Computed values

| crystal | symmetry | functional | result |
|---|---|---|---|
| NaNb3O8 | Pmmn | HSE | unit cell volume (24 atoms) 342.2 Å³; volume per atom 14.26 Å³ |
| GeSi3 | P-4m2 | GFN1-xTB (tight binding) | unit cell volume 90.21 Å³; number of formula units Z 1 |